Task: estimate the r²SCAN+rVV10 result for C14H20O3 in P-1.
Answer: energy above hull 173 meV/atom, cohesive energy 4.62 eV/atom and density 1.37 g/cm³

As measured, MgScO(BO3) (warwickite, Pnma) has a density of 3.325 g/cm³ (X-ray diffraction).
Q: What does r²SCAN give for MgScO(BO3) in Pmc21?
A: The energy above hull is 18 meV/atom, the cohesive energy is 6.53 eV/atom and the density is 3.34 g/cm³.

Q: What does r²SCAN+U give for Y4U2O11 in C2?
A: The energy above hull is 46 meV/atom and the density is 7.22 g/cm³.

In the lab, Mg2C3 (C2/m) shows a density of 2.58 g/cm³ (β, monoclinic).
Q: What does r²SCAN give for Mg2C3 in C2/m?
A: The energy above hull is 112 meV/atom, the cohesive energy is 5.14 eV/atom and the density is 2.59 g/cm³.

Task: estimate the r²SCAN result for TlBO2 in P41.
Answer: energy above hull 0.0 meV/atom, cohesive energy 5.46 eV/atom, density 6.35 g/cm³ and formation energy with spin-orbit coupling -1.929 eV/atom

Q: What does r²SCAN+U give for FeS2O8 in R3?
A: The energy above hull is 104 meV/atom and the density is 2.76 g/cm³.

Task: estimate the r²SCAN result for BiLi2Na in Fm-3m.
Answer: energy above hull 0.0 meV/atom, cohesive energy 2.23 eV/atom, density 4.85 g/cm³ and formation energy with spin-orbit coupling -0.580 eV/atom

Q: What does r²SCAN+rVV10 give for In3MgK3Br8 in R-3m?
A: The energy above hull is 62 meV/atom, the cohesive energy is 3.00 eV/atom and the density is 3.43 g/cm³.

Task: estimate the r²SCAN result for LaTaN3 in C2/m.
Answer: energy above hull 81 meV/atom, cohesive energy 6.60 eV/atom, density 7.56 g/cm³ and formation energy with spin-orbit coupling -1.348 eV/atom

Task: estimate the r²SCAN+U+rVV10 result for NiC4O4·6H2O in P2_1/c.
Answer: energy above hull 120 meV/atom and density 2.06 g/cm³

Q: What does r²SCAN give for TlKAs2O7 in P1?
A: The energy above hull is 0.0 meV/atom, the cohesive energy is 3.98 eV/atom, the density is 4.85 g/cm³ and the formation energy with spin-orbit coupling is -1.375 eV/atom.

Q: What does r²SCAN give for CaAu(SeO3)2 in C2/c?
A: The energy above hull is 88 meV/atom, the cohesive energy is 3.97 eV/atom, the density is 5.31 g/cm³ and the formation energy with spin-orbit coupling is -1.210 eV/atom.

Task: estimate the r²SCAN+U result for VTaGaO6 in P4_2nm.
Answer: energy above hull 23 meV/atom, density 7.00 g/cm³ and formation energy with spin-orbit coupling -2.655 eV/atom

Task: estimate the r²SCAN+rVV10 result for GdHAt2 in P63/mmc.
Answer: energy above hull 0.0 meV/atom, density 8.34 g/cm³ and formation energy with spin-orbit coupling -1.080 eV/atom

Task: estimate the r²SCAN result for SrHf2F10 in C2/c.
Answer: energy above hull 24 meV/atom, cohesive energy 5.91 eV/atom, density 5.55 g/cm³ and formation energy with spin-orbit coupling -4.116 eV/atom

Task: estimate the r²SCAN result for FrLi3S2 in C2/m.
Answer: energy above hull 23 meV/atom, density 3.78 g/cm³ and formation energy with spin-orbit coupling -1.397 eV/atom

Task: estimate the r²SCAN+rVV10 result for Bi2MgRa2 in Ibam.
Answer: energy above hull 0.0 meV/atom, cohesive energy 2.99 eV/atom, density 7.12 g/cm³ and formation energy with spin-orbit coupling -0.923 eV/atom

Q: What does r²SCAN give for LiBa4Bi3O12 in Im-3m?
A: The energy above hull is 0.0 meV/atom, the cohesive energy is 4.53 eV/atom, the density is 7.43 g/cm³ and the formation energy with spin-orbit coupling is -1.931 eV/atom.

Task: estimate the r²SCAN+rVV10 result for La2OI3 in C2/m.
Answer: energy above hull 61 meV/atom, cohesive energy 4.93 eV/atom, density 5.54 g/cm³ and formation energy with spin-orbit coupling -2.305 eV/atom

Q: What does r²SCAN give for ReSr2LiN4 in P2_1/m?
A: The energy above hull is 0.0 meV/atom, the cohesive energy is 5.01 eV/atom, the density is 5.92 g/cm³ and the formation energy with spin-orbit coupling is -1.016 eV/atom.

Task: estimate the r²SCAN result for LaBaON in Pmc2_1.
Answer: energy above hull 85 meV/atom, cohesive energy 5.46 eV/atom and density 5.41 g/cm³

Q: What does r²SCAN give for CuDy2B8O16 in P2_1/c (remark: 4f levels left out)?
A: The energy above hull is 23 meV/atom, the density is 4.59 g/cm³ and the net moment without 4f moments is 1 μB per formula unit.

Task: estimate the r²SCAN+rVV10 result for Mg2BeBr6 in C2/c.
Answer: energy above hull 86 meV/atom, cohesive energy 3.26 eV/atom and density 3.36 g/cm³

Q: What does r²SCAN+U+rVV10 give for CrKCs2Br6 in Fm-3m?
A: The energy above hull is 20 meV/atom and the density is 4.03 g/cm³.

Q: What does r²SCAN+rVV10 give for TlIn2PaBr8 in P2/m?
A: The energy above hull is 90 meV/atom, the cohesive energy is 3.34 eV/atom, the density is 4.62 g/cm³ and the formation energy with spin-orbit coupling is -1.136 eV/atom.

In the lab, TaAgO3 (perovskite type) shows a density of 9.244 g/cm³ (X-ray cell volume).
Q: What does r²SCAN give for TaAgO3 in Pnma?
A: The energy above hull is 0.0 meV/atom, the cohesive energy is 6.10 eV/atom, the density is 9.24 g/cm³ and the formation energy with spin-orbit coupling is -2.226 eV/atom.

Q: What does r²SCAN+U give for 4H-MnBaO2?
A: The energy above hull is 8 meV/atom and the density is 5.43 g/cm³.

Q: What does r²SCAN+rVV10 give for SnPb2S4 in Cmmm?
A: The energy above hull is 73 meV/atom, the cohesive energy is 3.69 eV/atom, the density is 5.60 g/cm³ and the formation energy with spin-orbit coupling is -0.474 eV/atom.

Task: estimate the r²SCAN+U+rVV10 result for MoNaCsBr6 in P312.
Answer: energy above hull 108 meV/atom and density 3.51 g/cm³

Q: What does r²SCAN give for Ni4Hf3As4 in I-42m?
A: The energy above hull is 31 meV/atom, the cohesive energy is 5.23 eV/atom, the density is 9.43 g/cm³ and the formation energy with spin-orbit coupling is -0.762 eV/atom.

Q: What does r²SCAN give for CsH2BrF8 in C2/m?
A: The energy above hull is 32 meV/atom, the cohesive energy is 2.72 eV/atom and the density is 3.03 g/cm³.

Q: What does r²SCAN give for HgCuBaF6 in C2?
A: The energy above hull is 59 meV/atom, the cohesive energy is 3.80 eV/atom, the density is 5.65 g/cm³ and the formation energy with spin-orbit coupling is -2.499 eV/atom.